First-principles data

DFT-r2SCAN gives Ba₄Fe₄O₁₁ (space group Amm2, #38) a density of 5.76 g/cm³, an energy above competing phases of 38 meV/atom and a cohesive energy of 5.32 eV/atom. DFT-HSE06 predicts that Ca₆Cu₃N₅ (space group P4₂mc, #105) has a theoretical least direct gap of 2.02 eV and a theoretical band gap with spin-orbit coupling of 1.94 eV. DFT-PBEsol gives Hf₅N₄ (space group I4/m, #87) (-3.6% biaxial strain in the (110) plane) an energy relative to the unstrained cell of 54.22 meV/atom and a mean in-plane stress, positive in tension of -20.22 GPa. PET-OMAD-S (machine-learned potential) predicts that cadmium indium selenide (space group I4/m, #87) has a volume of 28.0 Å³ per atom. PBEsol+DMFT predicts that FeNiSb (space group P6̄2m, #189) (remark: not the ground state) has a largest lasting moment of a d shell in the paramagnet of 1.768 μB, a largest instantaneous moment of a d shell of 2.295 μB and a mass enhancement of the quasiparticles of 3.987. r2SCAN+rVV10 predicts that Sr₂Rh₃AgBi₄ (space group P4̄m2, #115) has an interband ε2 (3 eV) of 7.5 and an interband ε2 (5 eV) of 7.4. DFT-r2SCAN gives PtInF₆ (space group P1̄, #2) a shear modulus of 19.3 GPa, a Young's modulus of 48.5 GPa, a Poisson ratio of 0.26, a density of 6.35 g/cm³, a hydrostatic bulk modulus of 30.3 GPa and a universal anisotropy index of 4.9. DFT-r2SCAN gives SrCaZnP₂ (space group Cmc2₁, #36) (at 600 K) a frequency below which heat is carried in 100 nm grains (50%) of 57 cm-1 and a frequency below which heat is carried in 100 nm grains (90%) of 174 cm-1.